| formula | space group | theory | result |
|---|---|---|---|
| Ca3Ga2Sn4 | C2/m | r2SCAN | formation energy relative to the convex hull 97 meV per atom; cohesive energy 3.26 eV/atom; electronic DOS g(EF) 0.36 per eV per atom; band value of the electronic specific heat coefficient 7.74 mJ/(mol K²); mass per unit volume 4.93 g cm⁻³; spin-orbit-corrected formation energy per atom -0.486 eV/atom |
| Rb2MnP2S6 | P21/c | r2SCAN+rVV10 | phonon entropy Sph(50 K) 62 J/(mol K); phonon entropy Sph(100 K) 146 J/(mol K); phonon entropy Sph(200 K) 276 J/(mol K); phonon entropy Sph(298 K) 366 J/(mol K); phonon entropy Sph(600 K) 544 J/(mol K); phonon entropy Sph(1000 K) 681 J/(mol K) |
| SrBi2O6 | P-31m | r2SCAN | lowest optical phonon frequency at Γ (imaginary shown as negative) 83.37 cm⁻¹; average linear CTE at 300 K 6.613 ×10⁻⁶ K⁻¹; heat-capacity-weighted average of the mode Grüneisen parameters at 300 K 0.706; isobaric heat capacity Cp at T = 300 K 180.99 J/(mol K); third-law entropy at 298.15 K 212.85 J/(mol K) |
| Ba6AsS2I3 | C2/m | r2SCAN+rVV10 | formation energy relative to the convex hull 0.0 meV per atom; cohesive energy 4.20 eV/atom; electronic DOS g(EF) 0.41 per eV per atom; band value of the electronic specific heat coefficient 11.5 mJ/(mol K²); mass per unit volume 4.90 g cm⁻³; spin-orbit-corrected formation energy per atom -1.954 eV/atom |